Simulation summary

When the (001) surface plane of Ba2MoO5 [Pnma, No. 62] is calculated with DD-RSH-CAM, as a correction to r2SCAN+rVV10 (remark: about 0.9 eV more on a face of like energy), the surface ionisation energy by DD-RSH-CAM is 5.31 eV and the surface electron affinity by DD-RSH-CAM is 0.76 eV.
When the (01-2) surface plane of Sc4Ti3O12 [P-1, No. 2] is calculated with DD-RSH-CAM, as a correction to r2SCAN, the surface ionisation energy by DD-RSH-CAM is 8.38 eV and the surface electron affinity by DD-RSH-CAM is 2.85 eV.
We ran DD-RSH-CAM, as a correction to r2SCAN+rVV10 on the (110) surface plane of Ba(ClO3)2·H2O [C2/c, No. 15] (remark: about 0.3 eV more on a face of like energy) and found that its surface ionisation energy by DD-RSH-CAM is 9.80 eV and its surface electron affinity by DD-RSH-CAM is -0.11 eV.